Calculated properties

Hg2Sr (space group Imma) by r²SCAN => permittivity at 633 nm (ε1) -7.9, permittivity at 633 nm (ε2) 15
Ir4La2Ge3Sb (space group P-4m2) by r²SCAN => permittivity at 633 nm (ε1) 2.2, permittivity at 633 nm (ε2) 15
In7PdSr2 (space group P-4m2) by r²SCAN => permittivity at 633 nm (ε1) -4.4, permittivity at 633 nm (ε2) 26
Y2MnSi (space group Amm2) by r²SCAN => permittivity at 633 nm (ε1) 4.1, permittivity at 633 nm (ε2) 18